{"formula": "C2H10F10N2Np2", "sg": "C2/c", "xc": "r2SCAN+rVV10", "depth of the other spin channel's band edge below the valence band maximum [eV]": 2.63, "opposite-spin conduction band edge above the CBM [eV]": 0.95}
{"formula": "VO2(M1)", "sg": "P21/c", "xc": "r2SCAN+U", "depth of the other spin channel's band edge below the valence band maximum [eV]": 0.85, "opposite-spin conduction band edge above the CBM [eV]": 0.92}
{"formula": "CaEu4F10", "sg": "Immm", "xc": "r²SCAN", "depth of the other spin channel's band edge below the valence band maximum [eV]": 7.04, "opposite-spin conduction band edge above the CBM [eV]": 0.44}
{"formula": "Fe(CF3SO3)2·6H2O", "sg": "P-1", "xc": "r2SCAN+U+rVV10", "depth of the other spin channel's band edge below the valence band maximum [eV]": 1.42, "opposite-spin conduction band edge above the CBM [eV]": 0.23}